Crystal & Symmetry & System & Method & Remark & Result \\
\hline
hexagonal AlMnGd$_3$S$_7$ & P6$_3$, #173 & - & r²SCAN & - & Gd c-axis RMS displacement at 298 K 0.093 Å; r.m.s. amplitude of thermal vibration of Gd transverse to the c-axis at T = 298 K 0.091 Å; Mn c-axis RMS displacement at 298 K 0.094 Å; r.m.s. amplitude of thermal vibration of Mn transverse to the c-axis at T = 298 K 0.100 Å; Al c-axis RMS displacement at 298 K 0.077 Å; r.m.s. amplitude of thermal vibration of Al transverse to the c-axis at T = 298 K 0.093 Å \\
orthorhombic Pt$_3$Co$_3$Ti$_2$ & Pmmm, #47 & - & r²SCAN & - & modulus of rigidity (G) 119 GPa; E 301 GPa; Poisson's ratio 0.27; crystal density 13.3 g/cm³; bulk modulus B 214 GPa; universal anisotropic index 0.69 \\
monoclinic AuCuCs$_4$As$_2$ & C2/m, #12 & - & r2SCAN+rVV10 & - & number of electrons in occupied 4s states per As atom 1.8; occupied As 4s band center relative to the valence band maximum -10.03 eV; number of electrons in occupied 4p states per As atom 4.5; occupied As 4p band center relative to the valence band maximum -1.61 eV \\
tetragonal NbO$_5$As & P4/n, #85 & - & derived from HSE06, and from the study of self-trapping (r2SCAN, with the carrier's self-interaction removed), with any spin-orbit correction & - & theoretical band gap (including any spin-orbit correction) minus the self-trapped electron level depth 4.08 eV \\
SrMoSe4 & I41/amd & - & TASK & - & theoretical minimum vertical band gap 1.297 eV \\
monoclinic V$_2$Rh$_3$O$_{10}$ & P2$_1$/c, #14 & - & r²SCAN & - & modulus of rigidity (G) 56 GPa; E 146 GPa \\
orthorhombic LaBSe$_3$ & Pna2$_1$, #33 & - & r²SCAN & - & DOS effective mass m$_d$* of the conduction band 7.9 m0; 300 K effective density of conduction-band states N$_C$ 5.5e+20 cm⁻³; gap to the next-higher conduction band 0.00 eV; hole effective mass m$_p$* 1.6 m0; effective hole mass for density of states calculations 1.5 m0; N$_V$ (300 K) 4.5e+19 cm⁻³ \\
tetragonal ZnAg$_2$F$_8$ & P4/mcc, #124 & - & r²SCAN & - & electric field gradient V$_{zz}$ at F 20.8 ×10²¹ V/m²; EFG asymmetry (F) 0.23 \\
rhombohedral Be$_2$BO$_3$H & R-3c, #167 & - & r²SCAN & - & harmonic average of the effective mass of holes over crystal directions 1.475 m0 \\
orthorhombic V$_4$C$_3$O & Cmmm, #65 & - & PET-OMAD-S (machine-learned potential) & - & min. optical phonon freq. at Γ (imag. as negative) 214.1 1/cm \\
hexagonal ordered Hg$_{0.5}$Zn$_{0.5}$S$_{0.5}$Se$_{0.5}$ & P6$_3$mc, #186 & - & HSE06 & - & E$_{form}$ -0.6 eV per atom \\
orthorhombic HfMnZnS$_4$ & Imma, #74 & - & r²SCAN & - & absolute value of eQV_zz/h at the manganese nucleus 20.8 MHz; highest-frequency Mn NQR line 6.18 MHz; electric field gradient V$_{zz}$ at Hf -8.77 ×10²¹ V/m²; EFG asymmetry (Hf) 0.54; absolute value of eQV_zz/h at the hafnium nucleus 715 MHz; highest-frequency Hf NQR line 148 MHz \\
rhombohedral PaCe$_3$Na$_4$Se$_8$ & R-3m, #166 & - & r2SCAN+rVV10 & - & PDOS(E$_F$) of cerium 5d orbitals per eV per atom of Ce 0.47; PDOS(E$_F$) of cerium 4f orbitals per eV per atom of Ce 0.97; PDOS(E$_F$) of protactinium 6d orbitals per eV per atom of Pa 0.52; PDOS(E$_F$) of protactinium 5f orbitals per eV per atom of Pa 2.13; PDOS(E$_F$) of selenium 4p orbitals per eV per atom of Se 0.033 \\
MoSeS & P-6m2 & at 600 K & r2SCAN+rVV10 & - & median MFP of heat-carrying phonons 68 nm; median velocity of the phonons responsible for heat conduction 3.3 km s⁻¹; median lifetime of the phonons responsible for heat conduction 16 ps \\
orthorhombic CuAgNiCo & Pmm2, #25 & - & HSE06 & without LO-TO splitting & highest optical phonon frequency at Γ 220 1/cm \\
monoclinic FeY$_2$C$_2$ & C2/m, #12 & spins ferromagnetic & TM & doubtful: it includes the strain energy of another functional's geometry & E$_{form}$ -0.3 eV per atom \\
tetragonal Pt$_6$NiW & I4/mmm, #139 & - & r²SCAN & - & theoretical band gap in the presence of spin-orbit coupling 0.00 eV \\
triclinic Rb$_3$H$_3$As$_2$O$_8$ & P1, #1 & - & r²SCAN & - & effective hole mass 9° away from the [1−10] direction 8.0 m0; effective hole mass 10° away from the [110] direction 24 m0 \\
monoclinic Ta$_2$Sn$_2$ZrGaLiO$_{13}$ & P2$_1$, #4 & H in an interstitial position & the study of a defect in HSE06 (with r2SCAN's lattice and size correction) & - & E$_C$ − E$_D$ (HSE06) 0.74 eV; defect acceptor ionization energy E$_A$ − E$_V$ calculated with HSE06 4.66 eV; deepest defect transition level measured from the nearer of the VBM and CBM (HSE06) 0.74 eV; HSE06 formation energy of H_i⁺ at the VBM (H$_2$ gas reference) -2.96 eV \\
monoclinic Ti$_3$PbO$_7$ & P2$_1$/m, #11 & -3% uniaxial strain along [010] & PET-OMat-S (machine-learned potential) & - & strain energy E$_s$ 7.147 meV per atom; uniaxial stress σ (positive in tension) -5.895 GPa \\
trigonal PuPtSrO$_6$ & P-31c, #163 & - & r²SCAN & - & hole eff. mass (ab plane) 11 m0; hole effective mass along the c axis 17 m0 \\
zinc blende gallium antimonide & F-43m, #216 & Ga antisite on the Sb site & HSE06 & Ga_Sb(0) may not be converged; another spin is within 0.1 eV & μ$_{spin}$(q = 0) 0 μB \\
tetragonal Co$_2$Fe$_2$Y & I4/mmm, #139 & - & r²SCAN & - & crystal density 7.00 g/cm³ \\
monoclinic MnSb$_2$F$_8$ & C2/m, #12 & - & r2SCAN+U+rVV10 & - & magnitude of m$_s$(Mn) with SOC 4.26 μB \\